Simulation summary

Calculations on PtTiF$_{6}$ (space group R$\bar{3}$, No. 148) with r²SCAN yield a magnetic moment of 0.00 μB per formula unit.
Calculations on CoCu$_{3}$ (space group Pm$\bar{3}$m, No. 221) with r²SCAN (remark: another spin order may be lower) yield a net moment of 1.67 μB/formula unit.
Calculations on CuSn$_{2}$ (space group Fm$\bar{3}$m, No. 225) with r²SCAN yield a total magnetic moment of 0.00 μB per formula unit.
With r²SCAN, we obtain for Sc$_{2}$Ta$_{2}$N (space group I4$_{1}$22, No. 98) (remark: the magnetic order is undecided) a magnetic moment of 0.00 μB per formula unit.
Calculations on EuAgBi (space group P63/mmc) with r²SCAN+rVV10 yield a total magnetic moment of 7.00 μB/formula unit.
Calculations on Sr$_{4}$Fe$_{4}$O$_{11}$ (space group I4/mmm, No. 139) with r²SCAN yield a magnetic moment of 0.00 μB/formula unit.
Calculations on Sc$_{2}$(CN$_{2}$)$_{3}$ (space group Pm, No. 6) with r²SCAN yield a magnetic moment per formula unit of 0.00 μB.
Calculations on MnZnSe$_{2}$ (space group P$\bar{6}$m2, No. 187) with PBEsol (remark: another spin order may be lower) yield a total magnetic moment per formula unit of 4.95 μB.
With r²SCAN, we obtain for Lu$_{4}$O$_{5}$ (space group I4cm, No. 108) (remark: the magnetic order is undecided) a magnetic moment of 1.00 μB per formula unit.
Calculations on LaAl (space group Cmcm, No. 63) with r²SCAN+rVV10 yield a magnetic moment of 0.00 μB/formula unit.
With PBE, we obtain for Sr$_{2}$SeIBr (space group P2$_{1}$/m, No. 11) a total spin moment of 0.00 μB per formula unit.
With r²SCAN, we obtain for Li$_{3}$Y$_{2}$InF$_{12}$ (space group I4$_{1}$/a, No. 88) a total magnetic moment of 0.00 μB per formula unit.
Calculations on Nb$_{3}$VO$_{8}$ (space group Cmmm, No. 65) with PBEsol (remark: other calculations of this phase find no net moment) yield a magnetic moment per formula unit of 3.12 μB.
Calculations on LiAgBr$_{2}$ (space group R$\bar{3}$m, No. 166) with r²SCAN+rVV10 yield a total spin moment per formula unit of 0.00 μB.
With r²SCAN, we obtain for Co$_{5}$F$_{14}$ (space group C2, No. 5) a net magnetic moment of 3.00 μB/formula unit.
Calculations on LuOs$_{2}$Si$_{2}$ (space group I4/mmm, No. 139) with PBEsol yield a total magnetic moment per formula unit of 0.00 μB.